rhombohedral AgAl4 (R-3m); r²SCAN; unit-cell volume (hexagonal axes, 15 atoms): 242.9 Å³